Simulation summary

According to r2SCAN+rVV10, triclinic C26H22N4O10Zn2 (P-1) has an electron effective mass m* of 11.00 m_0.
According to PBEsol, trigonal LaAu2ZnSi2 (P-3m1) has an E_form of -0.50 eV atom⁻¹.
At the r2SCAN level, BaCaPd (P21/m) shows an interband ε_2 at 0.5 eV of 37, an interband ε_2 at 0.75 eV of 36, an interband ε_2 at 1 eV of 35, an interband ε_2 at 1.25 eV of 28, an interband ε_2 at 1.5 eV of 17 and an interband ε_2 at 2 eV of 9.8.
At the PBEsol level, monoclinic PtAu5Zn2 (Pm) (close dopant pair) (remark: doubtful) shows a pair interaction energy E_int (negative values indicate attraction) of -0.139 eV.
At the r2SCAN level, trigonal Ba2SrSi6O12N2 (P-3) (T = 300 K) shows a median MFP of heat-carrying phonons of 15 nm, a κ-weighted median phonon speed of 2.5 km s⁻¹ and a median lifetime of heat-carrying phonons of 6.4 ps.
At the r2SCAN level, Ta2Mn3Fe (P63/mmc) shows a tantalum 5d density of states at the Fermi energy per eV per tantalum atom of 0.59, a manganese 3d density of states at the Fermi energy per eV per manganese atom of 0.64 and an iron 3d density of states at the Fermi energy per eV per iron atom of 0.74.
At the HSE06 level, neodymium-site magnesium (Mg(Nd)) in tetragonal NdBi2O4I (P4/mmm) (remark: 4f levels left out) shows a (+/-) defect level above the top of the valence band of 0.33 eV and a (+/-) defect level below the bottom of the conduction band of 1.72 eV.
At the r2SCAN level, PrMoO4Br (P-1) shows a Pugh's ductility index (B/G) of 2.64, a speed of sound (longitudinal) of 4.11 km s⁻¹, a transverse sound velocity of 2.06 km s⁻¹, a v_m of 2.31 km s⁻¹, a Θ_D of 256 K and a minimal lattice thermal conductivity (k_min) of 0.63 W/(m K).
At the r2SCAN with HSE06 band edges level, selenium-site oxygen (O(Se)) in cubic BiCoSe (P2_13) shows a (+/0) defect level above the top of the valence band of 0.56 eV and a (+/0) defect level below the bottom of the conduction band of 0.27 eV.
According to r2SCAN, orthorhombic SrGdCuSe2S (Cmcm) has an electron effective mass m* of 0.62 m_0.
At the r2SCAN level, monoclinic Ca3PdZn3 (C2/m) shows a resistivity × MFP, worst axis of 34.6 ×10⁻¹⁶ Ω m².
At the r2SCAN level, tetragonal ScPt6Sn (P4/mmm) shows a plasma frequency of 3.66 eV, an rms Fermi velocity ⟨v_F²⟩^(1/2) of 4.04 ×10⁵ m/s, a ρλ of 16.8 ×10⁻¹⁶ Ω m², a smallest intraband plasma frequency of 3.62 eV, a plasma frequency along the direction where it is highest of 3.73 eV and a ρ_0λ along the best axis of 16.3 ×10⁻¹⁶ Ω m².